{"formula": "monoclinic tantala", "sg": "C2/m", "xc": "HSE06", "conventional cell volume [Å³]": 253.3, "number of formula units Z": 2}
{"formula": "InAl4Sb5", "sg": "I-4", "xc": "LDA", "unit cell volume [Å³]": 593.2, "number of atoms in the cell": 20}
{"formula": "hexagonal NbRuGe", "sg": "P-6m2", "xc": "r2SCAN", "cell volume (3 atoms) [Å³]": 46.06}
{"formula": "orthorhombic HfZrTi2O8", "sg": "Cmm2", "xc": "PBE", "cell volume [Å³]": 283.2, "number of formula units Z": 2, "volume per atom [Å³]": 11.80}
{"formula": "rhombohedral K2SrCu3F12", "sg": "R-3m", "xc": "r2SCAN", "cell volume (hexagonal axes, 54 atoms) [Å³]": 770.0}
{"formula": "orthorhombic PNbSe4", "sg": "Cmmm", "xc": "PET-OMat-S (machine-learned potential)", "unit cell volume (12 atoms) [Å³]": 285.3, "volume per atom [Å³]": 23.78}
{"formula": "tetragonal Li5ScCu2", "sg": "P4/mmm", "xc": "PBE", "unit cell volume (8 atoms) [Å³]": 138.2}
{"formula": "orthorhombic BaCaCuH5", "sg": "Ama2", "xc": "r²SCAN+rVV10", "volume of the unit cell [Å³]": 431.4, "number of formula units Z": 4}
{"formula": "orthorhombic Ta3VBC3", "sg": "Cmcm", "xc": "PBEsol", "cell volume (32 atoms) [Å³]": 335.4}
{"formula": "hexagonal Zr3Ta2Si3", "sg": "P6_3/mcm", "xc": "PBEsol", "volume of the unit cell (Z = 2) [Å³]": 279.4}
{"formula": "cubic germanium monotelluride", "xc": "MS2", "cell volume V (Z = 4) [Å³]": 205.2, "volume per atom [Å³]": 25.65}
{"formula": "triclinic Sn3PbCl4I4", "sg": "P1", "xc": "LDA", "volume of the unit cell (12 atoms) [Å³]": 384.5}
{"formula": "RbPb2IO6", "sg": "P21/c", "xc": "r2SCAN", "conventional cell volume (20 atoms) [Å³]": 335.8}
{"formula": "hexagonal Ag9InSn2", "sg": "P-6m2", "xc": "r2SCAN", "unit-cell volume [Å³]": 231.7, "number of atoms in the cell": 12, "volume per atom [Å³]": 19.31}
{"formula": "RbNb2O5", "sg": "Cmmm", "xc": "r2SCAN", "unit cell volume [Å³]": 204.1, "number of atoms in the cell": 16, "volume per atom [Å³]": 12.76}
{"formula": "tetragonal Rb2ZnGeSe4", "sg": "I-42m", "xc": "r²SCAN+rVV10", "cell volume [Å³]": 440.6, "number of atoms in the cell": 16}